* Cd₃S₂Se (space group P3m1): PBE unit cell volume 326.6 Å³, number of atoms in the cell 12
* rhombohedral NdOF (space group R3̄m): CHGNet 0.3.0 (machine-learned potential) unit cell volume (hexagonal axes) 274.0 Å³, number of formula units Z 6, volume per atom 15.22 Å³
* Pt₄Bi₇Sb (space group R3): PBE unit cell volume (hexagonal axes, 36 atoms) 942.1 Å³
* SrLa₂Mg₃ (space group P4/mmm): r2SCAN unit cell volume 199.8 Å³, number of atoms in the cell 6